Calculated properties

Task: estimate the DFT (r2SCAN) result for Ag8CuNi (#65).
Answer: d_max from Cu to its first coordination shell 2.856 Å